## CaMgO2 (space group R-3m)
SevenNet-0 (machine-learned potential) results
unit-cell volume (hexagonal axes, 12 atoms): 142.9 Å³